DFT results

Calculations on La2Mg6Ga3 [P-62m] with r2SCAN yield a DOS(E_F) of 0.53 per eV per atom.
With r²SCAN + spin-orbit coupling, we obtain for Ba2MgS2Cl2 [I4/mmm] a spin splitting of the valence band of 0.00 meV, a linear spin-splitting coefficient for holes of 0.00 eV Å, a SOC-induced conduction-band spin splitting of 0.00 meV and a SOC-induced spin-splitting parameter α (conduction band) of 0.00 eV Å.